Computed values

r2SCAN+rVV10 predicts that AgTl3Na3Cl8 (C2/m, no. 12) has a Curie Weiss temperature of -24 K.
r2SCAN+rVV10 gives ReAg2Br6 (R-3, no. 148) a Curie Weiss temperature of -155 K.
r2SCAN+rVV10 gives TcTl2I2Cl4 (C2/m, no. 12) a Curie Weiss temperature of -69 K.
r2SCAN meta-GGA predicts that NiV2Ge (P4/mmm, no. 123) (remark: The state that began with all its spins parallel has lost its moments, and lies 58 meV per spin above this order in r2SCAN, which is far less than parallel spins do in the model. So its spins don't follow the model, and none of these values can be relied on) has a Curie Weiss temperature of -916 K.
r2SCAN meta-GGA predicts that Bi3Ni3VMg2 (Cc, no. 9) has a Curie Weiss temperature of -481 K.
r2SCAN+U predicts that Cr2Ba3SbO9 (Ama2, no. 40) has a Curie Weiss temperature of 420 K.
r2SCAN+U gives FeSrF6 (P-1, no. 2) a Curie Weiss temperature of 6.5 K.
r2SCAN+U predicts that Zn(VO)2(PO4)2 (Fdd2) has a Curie Weiss temperature of 16 K.